Computed values

Calculations on Ti3NbNi4 (I4mm, No. 107) with r2SCAN yield a cell volume V of 217.4 Å³, a number of atoms in the cell of 16 and a volume per atom of 13.59 Å³. Calculations on Cd2MgZnO4 (P1, No. 1) with r2SCAN yield a conventional cell volume of 222.8 Å³ and a number of formula units Z of 2.